Calculated properties

formula & symmetry & case & theory & remark & result \\
\hline
In5Cu2Sr & Immm & - & r²SCAN & - & field gradient Vzz (Sr) 2.12 ×10²¹ V/m²; field gradient's asymmetry (Sr) 0.47; quadrupole coupling size (Sr) 15.6 MHz; highest NQR line (Sr) 2.56 MHz; field gradient Vzz (Cu) 1.10 ×10²¹ V/m²; field gradient's asymmetry (Cu) 0.21 \\
NaInSnS4 & I-4 & S vacancy, in the growth that favours it most & r2SCAN+rVV10 with HSE06 band edges & - & formation energy with Fermi level at valence band top (charge +2) -1.35 eV; formation energy with Fermi level at valence band top (charge +1) 0.27 eV; formation energy with Fermi level at valence band top (charge 0) 0.94 eV; formation energy with Fermi level at valence band top (charge -1) 3.79 eV; formation energy with Fermi level at valence band top (charge -2) 6.73 eV \\
GeBr3Cl & Pmn21 & - & r2SCAN+rVV10 & - & electron density of states mass 4.9 m_e; effective density of conduction states at 300 K 2.7e+20 per cm³; distance to the next conduction band 0.00 eV; hole mass 2.9 m_e; hole density of states mass 4.7 m_e; effective density of valence states at 300 K 2.6e+20 per cm³ \\
AlIrCoTa & F-43m & - & r²SCAN & - & log moment slope with log volume 0.19; hydrostatic bulk modulus 234 GPa \\
Bi4AgF13 & I-4 & antisite Bi on the Ag sublattice (Bi_Ag) & r2SCAN with HSE06 band edges & further charges may be stable & emission width at 300 K (hole capture at charge +1) 0.75 eV \\
amorphous Sc2O3 & - & interstitial Li & HSE06 & this method failed its lab check; a learned potential made the glass; the carrier often lies away from the defect & standard deviation over sites of the transition level above valence band (+1/0) 0.07 eV \\
Al8Ti3Ta & Cm & - & rev-vdW-DF2 & doubtful: it includes the strain energy of another functional's geometry & formation energy -0.39 eV/atom \\
Cmm2 V2MoO8(010) with a P63/mmc WS2(0001) overlayer & - & - & r2SCAN+rVV10 & - & work of separation 0.32 J/m²; shortest distance across 2.86 Å \\